* trigonal ErSc₃In₂N₆ (P3m1): HSE unit cell volume (12 atoms) 145.7 Å³
* CsRbSnClI5 (Imm2): MACE-MPA-0 (machine-learned potential) unit cell volume (18 atoms) 821.6 Å³